composition, source, cell volume V [Å³]
"CuAl2 (C16, I4/mcm, 12 atoms per cell)", experimental, 178.6
"HgGa2S4 (I-4, 14 atoms per cell)", experimental, 312.2